Calculated properties

InO₁₆Sb₄Y₃ [P2/c] by HSE06 → unit cell volume 601.4 Å³, number of formula units Z 2, volume per atom 12.53 Å³
Br₃CaIn [Cmcm] by r2SCAN+rVV10 → cell volume V (Z = 4) 634.0 Å³, volume per atom 31.70 Å³
Ba₃Si₈Sr [R32] by PBEsol → volume of the unit cell (hexagonal axes) 870.4 Å³, number of formula units Z 3
Na₄Sb₂Sr [R3̄m] by r2SCAN+rVV10 → unit-cell volume (hexagonal axes) 618.4 Å³, number of atoms in the cell 21
Cu₂Mg₃S₄ [R3̄m] by r²SCAN → unit cell volume (hexagonal axes, Z = 3) 443.6 Å³
GeSSc [P4/nmm] by r²SCAN → unit cell volume 109.0 Å³, number of formula units Z 2
crocoite (lead chromate) by optB88-vdW → cell volume V 356.2 Å³, number of formula units Z 4, volume per atom 14.84 Å³
ZrNiSn [P-62m] by WC → cell volume V (9 atoms) 158.7 Å³
Cu2Ga3Sn [Cmmm] by r²SCAN → volume of the conventional unit cell (Z = 2) 200.1 Å³
tetragonal Heusler FeRh₂Sn by PBEsol → volume of the conventional unit cell (Z = 2) 116.8 Å³
AsGaIn₄Sb₄ [Imm2] by LDA → cell volume V 630.6 Å³, number of atoms in the cell 20
Ag₂In₂TiZr [P4̄m2] by r²SCAN → unit cell volume 130.4 Å³, number of atoms in the cell 6
LaSn2 [Fd-3m] by PBEsol → cell volume V 663.1 Å³, number of formula units Z 8
BiC₂Ta [P6₃mc] by LDA → unit cell volume 142.8 Å³, number of atoms in the cell 8
Mg3SeO2 [Cmc21] by BLYP → unit-cell volume (Z = 4) 391.8 Å³
α-tungsten carbide by r²SCAN → volume of the conventional unit cell 20.84 Å³, number of formula units Z 1, volume per atom 10.42 Å³